## PtPb3Se2Te2 [Pm]
DFT (PBEsol) results
unit cell volume (8 atoms): 233.8 Å³

## Ge2SSe [Pmn21, #31]
rev-vdW-DF2 results
unit cell volume (8 atoms): 178.3 Å³
volume per atom: 22.29 Å³

## magnesium hexafluorogermanate [Pna21, #33]
r2SCAN meta-GGA results
unit cell volume: 726.4 Å³
number of formula units Z: 8

## Zn2SeTe [R3m, #160]
SevenNet-l3i5 (machine-learned potential) results
unit cell volume (hexagonal axes): 319.6 Å³
number of atoms in the cell: 12

## AlTa3Zr2 [Cmmm, #65]
HSE06 hybrid DFT results
unit cell volume (Z = 2): 229.9 Å³

## CsMnCrTe2 [I-4m2]
r2SCAN+rVV10 results
unit cell volume (Z = 2): 307.7 Å³

## NbHfCSi [Pmn21, #31]
PET-MAD-S 1.6 (machine-learned potential) results
unit cell volume (8 atoms): 120.9 Å³
volume per atom: 15.12 Å³

## spinel Ni2CoO4 [Fd-3m, #227]
DFT (PBEsol) results
remark: doubtful
unit cell volume (56 atoms): 520.8 Å³

## 4H-Ge [P63/mmc]
TPSS results
unit cell volume (8 atoms): 190.0 Å³

## RuThTe [F-43m, #216]
r2SCAN meta-GGA results
unit cell volume: 298.2 Å³
number of formula units Z: 4

## magnesium oxide
rVV10 results
unit cell volume: 76.90 Å³
number of formula units Z: 4
volume per atom: 9.612 Å³

## paraelectric LiNbO3 [R-3c]
r2SCAN meta-GGA results
unit cell volume (hexagonal axes): 318.6 Å³
number of formula units Z: 6

## Ga3Al3PAs2Sb3 [Cm, #8]
DFT (PBEsol) results
unit cell volume: 607.5 Å³
number of atoms in the cell: 24

## CaY2O4 [Cmcm]
r2SCAN meta-GGA results
unit cell volume (28 atoms): 395.5 Å³
volume per atom: 14.13 Å³

## Al4CuMn3 [Pmmm, #47]
r2SCAN meta-GGA results
unit cell volume (Z = 1): 108.1 Å³

## Pd3Fe2 [Cmcm, #63]
r2SCAN meta-GGA results
unit cell volume: 283.4 Å³
number of atoms in the cell: 20

## Cd3SSeTe [P3m1, #156]
Stillinger-Weber (force field) results
unit cell volume: 171.8 Å³
number of formula units Z: 1

## HgCdSeTe [P3m1, #156]
Stillinger-Weber (force field) results
unit cell volume: 123.6 Å³
number of formula units Z: 1
volume per atom: 30.89 Å³

## LaLi2SbO4 [Imma, #74]
r2SCAN meta-GGA results
unit cell volume (32 atoms): 441.6 Å³

## CsAuZn2 [R-3m]
DFT-LDA results
unit cell volume (hexagonal axes): 320.3 Å³
number of atoms in the cell: 12

## MgTi3O6 [Ia-3]
r2SCAN meta-GGA results
unit cell volume: 839.2 Å³
number of atoms in the cell: 80
volume per atom: 10.49 Å³

## CaSbO3 [R-3]
DFT (PBEsol) results
unit cell volume (hexagonal axes): 408.9 Å³
number of formula units Z: 6

## Al3AgSc4 [I4/mmm, #139]
r2SCAN meta-GGA results
unit cell volume (16 atoms): 313.8 Å³

## PdPtCuBe [P4/nmm]
r2SCAN meta-GGA results
unit cell volume: 98.16 Å³
number of atoms in the cell: 8

## Si5Ge3 [P-43m]
DFT (PBEsol) results
unit cell volume: 167.5 Å³
number of atoms in the cell: 8

## Al2NiIr2Zr3Mg [Amm2, #38]
r2SCAN+SOC results
unit cell volume (Z = 2): 310.1 Å³
volume per atom: 17.23 Å³

## orthorhombic barium hydride
BLYP results
unit cell volume (12 atoms): 234.0 Å³
volume per atom: 19.50 Å³

## InB4P4Sb [I-4]
MS0 results
unit cell volume: 299.3 Å³
number of formula units Z: 2

## C12H8MnN4S2 [C2/c, #15]
r2SCAN+rVV10 results
unit cell volume: 1257 Å³
number of atoms in the cell: 108

## ZnS [P3m1]
DFT (PBEsol) results
unit cell volume: 769.6 Å³
number of formula units Z: 20

## BaMg2In2N4 [P42/m]
r2SCAN meta-GGA results
unit cell volume (Z = 2): 279.4 Å³

## α-TiNBr [Pmmn]
MACE-MPA-0+D3(BJ) (machine-learned potential) results
unit cell volume (6 atoms): 108.2 Å³